Simulation summary

Formula & Symmetry & Theory & min. optical phonon freq. at Γ (imag. as negative) [cm^-1] \\
\hline
Hf4AuGeC2 & #187 & PET-OMAD-S (machine-learned potential) & 46.27 \\